Calculated properties

formula & space group & functional & remark & result \\
\hline
C26H6F10N2 & P-1 & r²SCAN+rVV10 & - & elastic modulus c$_{24}$ 1.8 GPa; elastic modulus c$_{25}$ -1.7 GPa; elastic modulus c$_{26}$ 0.8 GPa; elastic modulus c$_{34}$ 19.8 GPa; elastic modulus c$_{35}$ 11.6 GPa; elastic modulus c$_{36}$ -0.8 GPa \\
tetragonal YFeC & P4$_{2}$/mmc, no. 131 & DFT (r2SCAN) & - & elastic modulus c$_{11}$ 298 GPa; elastic modulus c$_{12}$ 37.6 GPa; elastic modulus c$_{13}$ 55.0 GPa; elastic modulus c$_{33}$ 191 GPa; elastic modulus c$_{44}$ 47.7 GPa; elastic modulus c$_{66}$ 37.8 GPa \\
beta-RuP$_{4}$ & - & DFT (r2SCAN) & - & elastic modulus c$_{11}$ 271 GPa; elastic modulus c$_{12}$ 101 GPa; elastic modulus c$_{13}$ 97.4 GPa; elastic modulus c$_{22}$ 276 GPa; elastic modulus c$_{23}$ 96.6 GPa; elastic modulus c$_{33}$ 275 GPa \\
La4Ir3 & C2/m & DFT (r2SCAN) & - & elastic modulus c$_{46}$ -3.9 GPa \\
tetragonal Sc$_{4}$MgAg$_{5}$ & P4/mmm, no. 123 & DFT (r2SCAN) & - & elastic modulus c$_{11}$ 107 GPa; elastic modulus c$_{12}$ 71.6 GPa; elastic modulus c$_{13}$ 70.9 GPa; elastic modulus c$_{33}$ 112 GPa; elastic modulus c$_{44}$ 48.1 GPa; elastic modulus c$_{66}$ 52.2 GPa \\
orthorhombic Sc$_{4}$PtAu$_{3}$ & Pmm2, no. 25 & DFT (r2SCAN) & - & elastic modulus c$_{44}$ 34.5 GPa; elastic modulus c$_{55}$ 1.5 GPa; elastic modulus c$_{66}$ 58.9 GPa \\
tetragonal BaNi$_{8}$As$_{4}$ & I4/m, no. 87 & DFT (r2SCAN) & - & elastic modulus c$_{11}$ 208 GPa; elastic modulus c$_{12}$ 102 GPa; elastic modulus c$_{13}$ 90.5 GPa; elastic modulus c$_{33}$ 181 GPa; elastic modulus c$_{44}$ 62.5 GPa; elastic modulus c$_{66}$ 46.5 GPa \\
Y2GeS & R-3m & DFT (r2SCAN) & - & elastic modulus c$_{11}$ 128 GPa; elastic modulus c$_{12}$ 45.5 GPa; elastic modulus c$_{13}$ 48.4 GPa; elastic modulus c$_{33}$ 130 GPa; elastic modulus c$_{44}$ 64.2 GPa; elastic modulus c$_{14}$ 13.2 GPa \\
monoclinic Gd$_{2}$TiO$_{5}$ & P2$_{1}$/c, no. 14 & DFT (r2SCAN) & - & elastic modulus c$_{46}$ 2.4 GPa \\
rhombohedral MgIn$_{2}$HfO$_{6}$ & R3, no. 146 & DFT (r2SCAN) & - & elastic modulus c$_{15}$ -4.5 GPa \\
monoclinic La$_{2}$Ru$_{2}$Sn$_{2}$C & C2/m, no. 12 & DFT (r2SCAN) & - & elastic modulus c$_{46}$ 2.1 GPa \\
monoclinic Ca$_{2}$Ru$_{2}$B$_{2}$C & C2/m, no. 12 & DFT (r2SCAN) & - & elastic modulus c$_{46}$ 5.1 GPa \\
monoclinic CrP$_{2}$O$_{6}$ & C2/c, no. 15 & r²SCAN+U & elastically unstable & elastic modulus c$_{11}$ 116 GPa; elastic modulus c$_{12}$ 70.9 GPa; elastic modulus c$_{13}$ 39.4 GPa; elastic modulus c$_{22}$ 99.7 GPa; elastic modulus c$_{23}$ 35.4 GPa; elastic modulus c$_{33}$ 201 GPa \\
BaCu2Te2Se6 & P-1 & r²SCAN+rVV10 & - & elastic modulus c$_{44}$ 10.1 GPa; elastic modulus c$_{55}$ 17.6 GPa; elastic modulus c$_{66}$ 26.2 GPa; elastic modulus c$_{14}$ 2.9 GPa; elastic modulus c$_{15}$ -7.5 GPa; elastic modulus c$_{16}$ 8.4 GPa \\
hexagonal La$_{3}$Ir$_{2}$CuIn$_{3}$ & P$\bar{6}$2m, no. 189 & DFT (r2SCAN) & - & elastic modulus c$_{11}$ 126 GPa; elastic modulus c$_{12}$ 56.5 GPa; elastic modulus c$_{13}$ 79.8 GPa; elastic modulus c$_{33}$ 129 GPa; elastic modulus c$_{44}$ 43.6 GPa \\
Ti5Pd3 & P4/mmm & DFT (r2SCAN) & - & elastic modulus c$_{11}$ 235 GPa; elastic modulus c$_{12}$ 75.3 GPa; elastic modulus c$_{13}$ 138 GPa; elastic modulus c$_{33}$ 196 GPa; elastic modulus c$_{44}$ 80.0 GPa; elastic modulus c$_{66}$ 45.2 GPa \\
trigonal Ta$_{4}$Nb$_{2}$W$_{3}$ & P$\bar{3}$m1, no. 164 & DFT (r2SCAN) & - & elastic modulus c$_{11}$ 311 GPa; elastic modulus c$_{12}$ 179 GPa; elastic modulus c$_{13}$ 194 GPa; elastic modulus c$_{33}$ 321 GPa; elastic modulus c$_{44}$ 67.1 GPa; elastic modulus c$_{14}$ 16.4 GPa \\
orthorhombic Y$_{2}$CuTe & Cmcm, no. 63 & r²SCAN+rVV10 & - & elastic modulus c$_{44}$ 40.0 GPa; elastic modulus c$_{55}$ 66.4 GPa; elastic modulus c$_{66}$ 22.9 GPa \\
rhombohedral ScNb$_{3}$(PO$_{4}$)$_{6}$ & R3, no. 146 & DFT (r2SCAN) & - & elastic modulus c$_{15}$ 0.1 GPa \\
beta-Pb$_{3}$V$_{2}$O$_{8}$ & - & DFT (r2SCAN) & - & elastic modulus c$_{11}$ 118 GPa; elastic modulus c$_{12}$ 39.8 GPa; elastic modulus c$_{13}$ 24.6 GPa; elastic modulus c$_{22}$ 53.0 GPa; elastic modulus c$_{23}$ 34.7 GPa; elastic modulus c$_{33}$ 94.9 GPa \\
hexagonal Zr$_{6}$CuAs$_{2}$ & P$\bar{6}$2m, no. 189 & DFT (r2SCAN) & - & elastic modulus c$_{11}$ 223 GPa; elastic modulus c$_{12}$ 89.0 GPa; elastic modulus c$_{13}$ 82.2 GPa; elastic modulus c$_{33}$ 194 GPa; elastic modulus c$_{44}$ 81.8 GPa \\
triclinic C$_{13}$H$_{16}$N$_{4}$O$_{3}$ & P$\bar{1}$, no. 2 & r²SCAN+rVV10 & - & elastic modulus c$_{11}$ 28.8 GPa; elastic modulus c$_{12}$ 11.1 GPa; elastic modulus c$_{13}$ 8.1 GPa; elastic modulus c$_{22}$ 17.7 GPa; elastic modulus c$_{23}$ 17.4 GPa; elastic modulus c$_{33}$ 34.9 GPa \\
triclinic C$_{30}$H$_{30}$N$_{2}$O$_{16}$Y$_{2}$ & P$\bar{1}$, no. 2 & r²SCAN+rVV10 & - & elastic modulus c$_{11}$ 48.5 GPa; elastic modulus c$_{12}$ 21.6 GPa; elastic modulus c$_{13}$ 26.6 GPa; elastic modulus c$_{22}$ 62.6 GPa; elastic modulus c$_{23}$ 13.0 GPa; elastic modulus c$_{33}$ 24.0 GPa \\
Au$_6$CuMg & P4/mmm, #123 & DFT (r2SCAN) & - & elastic modulus c$_{11}$ 172 GPa; elastic modulus c$_{12}$ 117 GPa; elastic modulus c$_{13}$ 132 GPa; elastic modulus c$_{33}$ 161 GPa; elastic modulus c$_{44}$ 32.4 GPa; elastic modulus c$_{66}$ 15.9 GPa \\
monoclinic La$_{6}$PtS$_{5}$ & C2/m, no. 12 & r²SCAN+rVV10 & - & elastic modulus c$_{46}$ 15.8 GPa \\
triclinic C$_{13}$H$_{5}$Cl$_{4}$N$_{2}$S & P$\bar{1}$, no. 2 & r²SCAN+rVV10 & - & elastic modulus c$_{24}$ 1.4 GPa; elastic modulus c$_{25}$ -0.7 GPa; elastic modulus c$_{26}$ -0.3 GPa; elastic modulus c$_{34}$ -1.3 GPa; elastic modulus c$_{35}$ 0.2 GPa; elastic modulus c$_{36}$ -0.1 GPa \\
orthorhombic Cu$_{2}$SnS$_{3}$ & Imm2, no. 44 & DFT (r2SCAN) & - & elastic modulus c$_{44}$ 41.8 GPa; elastic modulus c$_{55}$ 40.3 GPa; elastic modulus c$_{66}$ 17.6 GPa \\
orthorhombic CaCu$_{2}$Ga$_{5}$ & Immm, no. 71 & DFT (r2SCAN) & - & elastic modulus c$_{44}$ 40.9 GPa; elastic modulus c$_{55}$ 31.9 GPa; elastic modulus c$_{66}$ 46.4 GPa \\
triclinic C$_{10}$H$_{8}$N$_{2}$O$_{4}$Zn & P$\bar{1}$, no. 2 & r²SCAN+rVV10 & - & elastic modulus c$_{45}$ -0.7 GPa; elastic modulus c$_{46}$ 0.9 GPa; elastic modulus c$_{56}$ -1.4 GPa \\
rhombohedral Sc$_{3}$Hf$_{5}$P$_{8}$ & R$\bar{3}$m, no. 166 & DFT (r2SCAN) & - & elastic modulus c$_{11}$ 237 GPa; elastic modulus c$_{12}$ 65.8 GPa; elastic modulus c$_{13}$ 91.8 GPa; elastic modulus c$_{33}$ 211 GPa; elastic modulus c$_{44}$ 110 GPa; elastic modulus c$_{14}$ -36.2 GPa \\
rhombohedral BaSrNiGa & R3m, no. 160 & r²SCAN+rVV10 & - & elastic modulus c$_{11}$ 33.0 GPa; elastic modulus c$_{12}$ 29.4 GPa; elastic modulus c$_{13}$ 7.6 GPa; elastic modulus c$_{33}$ 27.2 GPa; elastic modulus c$_{44}$ 2.9 GPa; elastic modulus c$_{14}$ 1.5 GPa \\
monoclinic FeCo$_{4}$Ni$_{8}$ & C2/m, no. 12 & DFT (r2SCAN) & - & elastic modulus c$_{46}$ 5.0 GPa \\